We ran r2SCAN on MgZn2BeO4 [I-42m] and found that its effective mass of conduction electrons within the a–b plane is 0.33 m0 and its electron mass parallel to the c-axis is 0.33 m0.

When B2Cl8CsNa [P-3] is calculated with r2SCAN+rVV10, the effective mass of conduction electrons within the a–b plane is 1.6 m0 and the electron mass parallel to the c-axis is 1.5 m0.

When alpha-Cs2MoO4 is calculated with r2SCAN, the effective electron mass in the a direction is 3.4 m0, the electron mass parallel to the c-axis is 9.6 m0 and the electron effective mass m_e* along the b direction is 22 m0.

When Bi2OS2 [Ibam] is calculated with r2SCAN+rVV10, the effective electron mass in the a direction is 0.19 m0, the electron effective mass m_e* along the b direction is 0.57 m0 and the electron mass parallel to the c-axis is 0.69 m0.

When C24H30Cl2N6Pd [P-1] is calculated with r2SCAN+rVV10, the effective mass of electrons at an angle of 5° to the crystallographic a axis is 26 m0.

We ran r2SCAN on La2Bi2Ti3O12 [Fmm2] and found that its electron mass parallel to the c-axis is 0.44 m0 and its effective electron mass in the a direction is 0.45 m0.

When Ca2ZrVO6 [P21/c] is calculated with r2SCAN+U, the electron effective mass m_e* along the b direction is 0.72 m0 and the effective electron mass in the a direction is 1.1 m0.

We ran r2SCAN on B2Ba2ClLuO6 [P21/m] and found that its effective mass m_n* for electrons 3° away from the c axis is 0.78 m0, its m_n* at 3° to the bc-plane normal is 1.1 m0 and its electron effective mass m_e* along the b direction is 1.4 m0.

When I3Li2O9Rb [P21/c] is calculated with r2SCAN, the electron effective mass m_e* along the b direction is 3.8 m0, the effective mass m_n* for electrons 19° away from [10−1] is 4.8 m0 and the electron effective mass along [101] is 10 m0.

When NbIBrCl2 [Immm] is calculated with r2SCAN+rVV10, the electron mass parallel to the c-axis is 1.5 m0, the effective electron mass in the a direction is 4.1 m0 and the electron effective mass m_e* along the b direction is 4.1 m0.

We ran r2SCAN+rVV10 on C12H20O4 [P21] and found that its electron effective mass m_e* along the b direction is 1.2 m0, its effective mass of electrons at an angle of 3° to the crystallographic a axis is 2.0 m0 and its effective mass of electrons at an angle of 3° to the normal of the ab plane is 24 m0.

We ran r2SCAN+rVV10 on I6PbSn2 [R-3m] and found that its effective mass of conduction electrons within the a–b plane is 0.28 m0 and its electron mass parallel to the c-axis is 9.9 m0.

When Br6LiPbPu [P-31c] is calculated with r2SCAN+rVV10, the effective mass of conduction electrons within the a–b plane is 24 m0 and the electron mass parallel to the c-axis is 34 m0.

We ran r2SCAN on zircon-type DyO4V and found that its effective mass of conduction electrons within the a–b plane is 1.4 m0 and its electron mass parallel to the c-axis is 0.99 m0.

When CrNaO4Zn [I-4] is calculated with r2SCAN+U, the effective mass of conduction electrons within the a–b plane is 5.9 m0 and the electron mass parallel to the c-axis is 4.0 m0.

When Br6Na2Sn [P-31m] is calculated with r2SCAN+rVV10, the effective mass of conduction electrons within the a–b plane is 0.77 m0 and the electron mass parallel to the c-axis is 0.59 m0.